r2SCAN+rVV10 run on ordered W0.5Mo0.5SeS in P-3m1, 300 K finished: median speed of heat-carrying phonons along the highest-κ direction = 2.5 km s⁻¹, median lifetime of heat-carrying phonons along the direction of highest thermal conductivity = 55 ps
r2SCAN+U run on Mg2Co3O8 in P63mc, at 300 K finished: median speed of heat-carrying phonons along the highest-κ direction = 3.7 km s⁻¹, median lifetime of heat-carrying phonons along the direction of highest thermal conductivity = 15 ps
DFT (r2SCAN) run on barium tetragermanate-type BaSi4O9 in P321, 300 K finished: median speed of heat-carrying phonons along the highest-κ direction = 2.4 km s⁻¹, median lifetime of heat-carrying phonons along the direction of highest thermal conductivity = 5.5 ps
DFT (r2SCAN) run on CuSeO4 (copper selenate) in C2/c, 300 K finished: median speed of the phonons responsible for heat conduction along the hardest heat-flow direction = 1.5 km s⁻¹, median lifetime of phonons carrying heat along the worst-conducting direction = 14 ps
r2SCAN+rVV10 run on Cs2Nb3O5Cl7 in C2/c, at 300 K finished: median speed of the phonons responsible for heat conduction along the hardest heat-flow direction = 2.0 km s⁻¹, median lifetime of phonons carrying heat along the worst-conducting direction = 1.2 ps
DFT (r2SCAN) run on BaMnRhO6 in P312, 300 K finished: median speed of heat-carrying phonons along the highest-κ direction = 2.0 km s⁻¹, median lifetime of heat-carrying phonons along the direction of highest thermal conductivity = 6.2 ps
r2SCAN+rVV10 run on Mg3Si2O5(OH)4 in P31m, at 300 K finished: median speed of the phonons responsible for heat conduction along the hardest heat-flow direction = 3.7 km s⁻¹
r2SCAN+rVV10 run on BiGeTe3 in C2/m, 300 K finished: median speed of heat-carrying phonons along the highest-κ direction = 1.2 km s⁻¹, median lifetime of heat-carrying phonons along the direction of highest thermal conductivity = 5.1 ps